First-principles data

Ga₂PdRu (space group Fm3̄m) by DFT-r2SCAN => unscreened plasma energy of free electrons 5.32 eV, lowest plasmon 19.31 eV, sunlight absorbed by an opaque piece 45 %, daylight through a 10 nm film 26 %, mean interband ε2 from 800 to 2500 nm 24
SrNi2Sn (space group R-3m) by DFT-r2SCAN => unscreened plasma energy of free electrons 5.20 eV, least unscreened plasma energy over polarisations 2.16 eV, lowest plasmon 12.01 eV, sunlight absorbed by an opaque piece 45 %, daylight through a 10 nm film 37 %, width of hyperbolic range 0.62 eV
Co₃Hf₂Sc (space group P4/mmm) by DFT-r2SCAN => unscreened plasma energy of free electrons 4.21 eV, least unscreened plasma energy over polarisations 3.75 eV, lowest plasmon 14.75 eV, sunlight absorbed by an opaque piece 51 %, daylight through a 10 nm film 27 %, width of hyperbolic range 0.00 eV
Zn₃AuY (space group Cmcm) by DFT-r2SCAN => unscreened plasma energy of free electrons 6.01 eV, least unscreened plasma energy over polarisations 5.43 eV, lowest plasmon 12.55 eV, plasmonic quality −ε1/ε2 at 633 nm 1.5, sunlight absorbed by an opaque piece 27 %, daylight through a 10 nm film 42 %
W₄Nb₂Ta₃ (space group C2/m) by DFT-r2SCAN => unscreened plasma energy of free electrons 6.51 eV, least unscreened plasma energy over polarisations 5.76 eV, lowest plasmon 23.66 eV, plasmonic quality −ε1/ε2 at 633 nm 0.08, sunlight absorbed by an opaque piece 35 %, daylight through a 10 nm film 21 %
Ti2As (space group Pnma) by DFT-r2SCAN => unscreened plasma energy of free electrons 2.78 eV, least unscreened plasma energy over polarisations 2.38 eV, lowest plasmon 19.24 eV, sunlight absorbed by an opaque piece 45 %, daylight through a 10 nm film 25 %, width of hyperbolic range 0.00 eV
AlIr₂YB (space group Cmcm) by DFT-r2SCAN => unscreened plasma energy of free electrons 3.59 eV, least unscreened plasma energy over polarisations 2.76 eV, lowest plasmon 16.73 eV, sunlight absorbed by an opaque piece 47 %, daylight through a 10 nm film 30 %, width of hyperbolic range 0.00 eV
Bi₂ScSr (space group R3̄m) by r²SCAN+rVV10 => unscreened plasma energy of free electrons 3.27 eV, least unscreened plasma energy over polarisations 2.62 eV, lowest plasmon 13.22 eV, sunlight absorbed by an opaque piece 59 %, daylight through a 10 nm film 44 %, width of hyperbolic range 0.00 eV